Calculated properties

InAl2P2As (P3m1); r²SCAN; unit-cell volume: 137.6 Å³; number of formula units Z: 1